First-principles data

DFT-r2SCAN gives Sc2FeCuC in P4/mmm a main component V_zz of the EFG tensor at Sc of -8.30 ×10²¹ V/m², a quadrupole asymmetry parameter for scandium of 0.24, a magnitude of the Sc quadrupole coupling constant of 44.2 MHz, a Sc NQR frequency ν_NQR (highest line) of 9.41 MHz, a main component V_zz of the EFG tensor at Fe of -12.5 ×10²¹ V/m² and a quadrupole asymmetry parameter for iron of 0.00. DFT-r2SCAN predicts that Sr2Co4GaSi3 in P4mm has a main component V_zz of the EFG tensor at Ga of 5.26 ×10²¹ V/m², a quadrupole asymmetry parameter for gallium of 0.00, a magnitude of the Ga quadrupole coupling constant of 21.8 MHz and a Ga NQR frequency ν_NQR (highest line) of 10.9 MHz. DFT-r2SCAN gives Mg3Ga2Sn2 in C2/m a main component V_zz of the EFG tensor at Ga of -1.51 ×10²¹ V/m², a quadrupole asymmetry parameter for gallium of 0.93, a magnitude of the Ga quadrupole coupling constant of 6.24 MHz, a Ga NQR frequency ν_NQR (highest line) of 3.54 MHz, a main component V_zz of the EFG tensor at Sn of 2.92 ×10²¹ V/m² and a quadrupole asymmetry parameter for tin of 0.33. DFT-r2SCAN gives Sc2O2Se in P-3m1 a main component V_zz of the EFG tensor at Sc of -0.028 ×10²¹ V/m², a quadrupole asymmetry parameter for scandium of 0.00, a magnitude of the Sc quadrupole coupling constant of 0.150 MHz, a Sc NQR frequency ν_NQR (highest line) of 0.032 MHz, a main component V_zz of the EFG tensor at O of -2.11 ×10²¹ V/m² and a quadrupole asymmetry parameter for oxygen of 0.00.